Computed values

According to HISS+SOC, Ag2ZnCl4 [I-4] has a unit cell volume of 387.0 Å³ and a number of formula units Z of 2.
At the MACE-MPA-0 (machine-learned potential) level, HfZr4C4N [I4/mmm] shows a unit cell volume of 257.3 Å³ and a number of atoms in the cell of 20.
According to PBEsol, Sc2GaN3 [P-6m2] has a unit cell volume of 149.4 Å³ and a number of formula units Z of 2.
At the r2SCAN level, TaNb6Ru7 [C2/m] shows a unit cell volume of 443.2 Å³ and a number of formula units Z of 2.
At the r2SCAN level, TaPd8 [I4/mmm] shows a unit cell volume of 270.9 Å³ and a number of formula units Z of 2.
At the SevenNet-0 (machine-learned potential) level, O3-potassium chromium disulfide shows a unit cell volume (hexagonal axes, 12 atoms) of 248.5 Å³.
According to r2SCAN+U, NiPd2Cl6 [C2/m] has a unit cell volume of 405.5 Å³ and a number of formula units Z of 2.
According to PET-MAD-S 1.6 (machine-learned potential), HfWN2 [P-6] has a unit cell volume (12 atoms) of 138.6 Å³ and a volume per atom of 11.55 Å³.
At the r2SCAN level, orthorhombic ZnSiN2 [Pna21] shows a unit cell volume (Z = 4) of 164.5 Å³ and a volume per atom of 10.28 Å³.
At the BLYP level, Mg3SeO2 [Cmc2_1] shows a unit cell volume of 391.8 Å³ and a number of formula units Z of 4.
According to r2SCAN+U, Ba3Zr2VO9 [C2/m] has a unit cell volume (30 atoms) of 419.1 Å³.
According to r2SCAN, CrNi2Ir [P4/nmm] has a unit cell volume (Z = 2) of 95.52 Å³.